Calculated properties

Formula & Symmetry & System & Theory & Remark & Highest optical phonon frequency at Γ [cm-1] \\
\hline
MgNi$_2$O$_4$ & I4$_1$/a, No. 88 & - & PBEsol+U & without LO-TO splitting & 651 \\
Sc$_3$Mn$_2$Ag & P4/mmm, No. 123 & - & PET-OMat-S (machine-learned potential) & without LO-TO splitting & 222 \\
ordered Ba$_{0.5}$Ca$_{0.5}$CdAg & P-3m1, No. 164 & - & GGA-PBEsol & without LO-TO splitting & 170 \\
Cu$_3$NbSeTe$_3$ & R3m, No. 160 & - & GGA-PBEsol & without LO-TO splitting & 298 \\
PrTm$_3$S$_6$ & P2$_1$/m, No. 11 & - & r2SCAN meta-GGA & without LO-TO splitting & 348 \\
dipotassium disulfide (KS) & Immm, No. 71 & - & GGA-PBEsol & doubtful: it relaxed to a cell whose proportions differ from the given one's by over 8%; without LO-TO splitting & 482 \\
Ba2Cd2O2SeTe & P3m1 & on the lattice of Ba2Zn2O2SeTe & r2SCAN meta-GGA & without LO-TO splitting & 535 \\
MgScCuTe$_3$ & P2$_1$/m, No. 11 & - & GGA-PBEsol & without LO-TO splitting & 238 \\